Simulation summary

* a-Zr0.1667Si0.1667O0.6667, H_i, mean of the individual site values, E_F at the valence band top, Δμ = 0 relative to the H2 molecule: hybrid DFT (HSE06) (remark: this method failed its lab check; a learned potential made the glass; the carrier often lies away from the defect) formation energy for q = 0 1.21 eV
* Pd5Ni2Si2Ge2 (space group P3m1): DFT-PBEsol formation energy -0.42 eV atom⁻¹
* HfTa5C5 (space group C2/m): DFT (r2SCAN) Hf 5d projected DOS at the Fermi level (states/eV per Hf atom) 0.17, Ta 5d projected DOS at the Fermi level (states/eV per Ta atom) 0.45, C 2p projected DOS at the Fermi level (states/eV per C atom) 0.11
* CrPt5P (space group P4/mmm), magnetic configuration: parallel: AM05 density of electronic states g(E) within roughly 0.4 eV on either side of the Fermi level 0.746 states/eV per atom, spin polarization near E_F 71.34 %, largest local magnetic moment (spin contribution) 2.984 μB
* Co3N (space group P6322): MACE-MPA-0 (machine-learned potential) lowest zone-center optical phonon frequency (negative if imaginary) 108.4 1/cm
* P6/mmm SrAg5(0001) on Fm-3m Ca(111): r²SCAN+rVV10 ideal work of separation (W_sep) 1.67 J/m2, shortest nearest-neighbor distance across the interface 2.86 Å, Φ(SrAg5) − Φ(Ca) 1.04 eV
* Sc3O4F (space group C2/m), H_i: derived from the study of a defect (r²SCAN, against HSE06's band edges), and from the study of self-trapping (r²SCAN, with the carrier's self-interaction removed) ΔE for replacing h⁺ with H⁺ -1.78 eV
* ZnGa2Te2Se2 (space group P1): r²SCAN+rVV10 and r²SCAN (remark: signs depend on the cell's orientation) piezoelectric strain coefficient d31 0.4 pC/N, piezoelectric strain coefficient d32 -0.4 pC/N, piezoelectric strain coefficient d33 0.1 pC/N, piezoelectric strain coefficient d34 0.7 pC/N, piezoelectric strain coefficient d35 0.9 pC/N, piezoelectric strain coefficient d36 -2.2 pC/N
* Ti8CN2 (space group C2/m): DFT (r2SCAN) N(E_F) 0.70 per eV per atom
* V2OsC (space group P63/mmc): DFT (r2SCAN) atomic volume 11.4 Å^3/atom
* MgHgSn2O6 (space group R3): DFT (r2SCAN) atomic volume 12.3 Å^3/atom
* Bi12FeO20 (space group I222): r²SCAN+U average on-site IFC (Bi) 218 N/m, average on-site IFC (Fe) 407 N/m, average on-site IFC (O) 147 N/m